Simulation summary

triclinic Au3AgTa8 [P1, triclinic] | rMS-RPBEl (remark: doubtful: it includes the strain energy of another functional's geometry) | mixing energy relative to Ta2Au and Ta2Ag in the C2/m structure -0.698 meV per atom